DFT results

Crystal & Symmetry & Functional & κ$_L$ along a at 300 K (BTE, r2SCAN+U) [W m-1 K-1] & r2SCAN+U phonon thermal conductivity in the b direction at 300 K from the Boltzmann transport equation [W m-1 K-1] & r²SCAN+U Boltzmann transport lattice thermal conductivity κ$_{lat}$ along [001] at 300 K [W m-1 K-1] & Largest eigenvalue of κ$_{lat}$ (r2SCAN+U, phonon BTE, T = 300 K) [W m-1 K-1] & Thermal-conductivity-weighted median phonon mean free path Λ$_{50}$ at 300 K (Boltzmann transport, r2SCAN with Hubbard U) [nm] & r2SCAN+U BTE mean phonon thermal conductivity at 300 K neglecting phonon-isotope scattering [W m-1 K-1] \\
\hline
SrCa$_2$V$_2$O$_8$ & R-3 & r2SCAN+U & 1.59 & 1.59 & 2.19 & 2.19 & 2.8 & 1.79 \\
CuRhO2 & P63/mmc & r2SCAN+U & 76.32 & 76.32 & 64.07 & 76.32 & 103.3 & 75.11 \\